Calculated properties

r²SCAN with HSE06 band edges predicts that an interstitial hydrogen atom in MgCa4Si2N6 in No. 70 (in the growth that favours it most) has a formation energy with Fermi level at valence band top (charge +1) of -0.63 eV and a formation energy with Fermi level at valence band top (charge -1) of 3.88 eV.

r²SCAN+U predicts that FrTi3F9 in C2/m has a magnetisation of 0.23 T and a spin polarisation at Fermi level of 100 %.

DFT-r2SCAN predicts that Sr3Au2In4 intermetallic in No. 12 has an interband ε2 (0.5 eV) of 45, an interband ε2 (0.75 eV) of 25, an interband ε2 (1 eV) of 21, an interband ε2 (1.25 eV) of 23, an interband ε2 (1.5 eV) of 30 and an interband ε2 (2 eV) of 21.

r²SCAN+rVV10 predicts that Cs2NaEuCl6 in Fm-3m has an energy above hull of 0.0 meV/atom, a cohesive energy of 3.67 eV/atom and a density of 3.52 g/cm³.

DFT-r2SCAN gives the copper zinc indium selenide Cu2ZnInSe4 in No. 121 an electrons per atom (filled shells, Cu 3d) of 9.7, a band centre from the Fermi level (filled shells, Cu 3d) of -1.94 eV, an electrons per atom (filled shells, Zn 3d) of 10, a band centre from the Fermi level (filled shells, Zn 3d) of -6.85 eV, an electrons per atom (filled shells, In 5s) of 1.0 and a band centre from the Fermi level (filled shells, In 5s) of -6.36 eV.

DFT-r2SCAN gives Hf3Zn intermetallic in No. 221 (remark: metallic, and in good metals electrons carry most of the heat) a bulk over shear modulus of 1.92, a longitudinal sound speed of 3.81 km/s, a transverse sound speed of 2.11 km/s, a mean sound speed of 2.36 km/s, a Debye temperature of 259 K and a minimum lattice thermal conductivity of 0.61 W/(m K).

DFT-r2SCAN gives AgAsF6 in R-3 a nearest neighbours (As–F) of 1.74 Å and a nearest neighbours (Ag–F) of 2.48 Å.

DFT-r2SCAN predicts that In3GaNAs3 in R3m has an energy of formation of -0.04 eV/atom.

r²SCAN+rVV10 predicts that P4O8 in No. 15 has a volume of 13.2 Å³/atom.

PBE0 gives a defect pair of oxygen-site nitrogen and hafnium-site silicon in ferroelectric orthorhombic HfO2 a transition level above valence band (+3/+1) of 2.56 eV and a transition level above valence band (+1/-1) of 2.71 eV.

r²SCAN with HSE06 band edges gives Al on Ge's site in CuGeAsS in R3m (in the growth that favours it most) a formation energy with Fermi level at valence band top (charge 0) of 0.95 eV and a formation energy with Fermi level at valence band top (charge -1) of 1.02 eV.

r²SCAN with HSE06 band edges predicts that barium-site sodium in BaB2F8 in No. 12 (remark: further charges may be stable) has a transition level above valence band (0/-1) of 3.17 eV and a transition level below conduction band (0/-1) of 7.46 eV.

SevenNet-l3i5 (machine-learned potential) gives FeCo4Pd in P3m1 a bulk modulus of 193 GPa.

r²SCAN+U with independent particles and HSE06's gap, at 589 nm predicts that TiV2O4 in Fd-3m (gap: HSE06, wavelength: 589, thickness: 30) has a refractive index at 589 nm, if that lies below the direct gap of 2.99 and a birefringence at 589 nm, if that lies below the direct gap of 0.122.

DFT-r2SCAN predicts that an Y0.7Ga0.3O1.5 gate dielectric on Ge (remark: a learned potential made the glass; this method failed its lab check) has an insulator density of 4.921 g/cm³ and an insulator's optical permittivity of 3.630.

DFT-HSE06 predicts that the yttrium indium sulfide YInS3 in No. 11 has a complexity factor of the holes in HSE06 of 1.7, a hole mass in HSE06, in the lightest direction of 0.82 mₑ, a hole mass in HSE06, in the heaviest direction of 2.36 mₑ, a least vertical distance from the holes' band to the next, near its edge, in HSE06 of 0.09 eV, an assured complexity factor of the holes in HSE06 of 1.1 and an assured density-of-states mass of the holes in HSE06 of 1.44 mₑ.